Calculated properties

β-CoSn₃
functional: r2SCAN
remark: metallic, and in good metals electrons carry most of the heat
P-wave velocity V_P: 3.78 km/s
S-wave velocity V_S: 2.40 km/s
average elastic wave velocity v_m: 2.64 km/s
Debye temperature θ_D: 285 K
glass limit of κ_lat: 0.63 W/m·K

BaPd2Bi2 (space group P21/m)
functional: r2SCAN+rVV10
remark: metallic, and in good metals electrons carry most of the heat
P-wave velocity V_P: 3.18 km/s
S-wave velocity V_S: 1.44 km/s
average elastic wave velocity v_m: 1.62 km/s
Debye temperature θ_D: 163 K
glass limit of κ_lat: 0.38 W/m·K

In4SnGeSe8 (space group R3m)
functional: r2SCAN+rVV10
remark: metallic, and in good metals electrons carry most of the heat
P-wave velocity V_P: 3.15 km/s
S-wave velocity V_S: 0.93 km/s
average elastic wave velocity v_m: 1.06 km/s
Debye temperature θ_D: 105 K
glass limit of κ_lat: 0.31 W/m·K